Computed values

Ti3Pt5 [Ibam], Pt and Ti on each other's sites, charge: 0 by r2SCAN → E_f (close antisite pair) 1.56 eV
Ag2VO2(AsO4) [P-1], As–V antisite pair, charge: 0 by r2SCAN → E_f (close antisite pair) 0.97 eV
YSc5N6 [C2/m], Sc and Y on each other's sites, charge: 0 by r2SCAN → E_f (close antisite pair) 0.00 eV
PdAl2 [Fm-3m], Al_Pd + Pd_Al antisite pair, charge: 0 by r2SCAN → E_f (close antisite pair) 2.19 eV